NiMo2O7 [P-1], (010) surface by r2SCAN+U+rVV10 → surface semilocal ionisation energy 9.07 eV, surface semilocal electron affinity 6.55 eV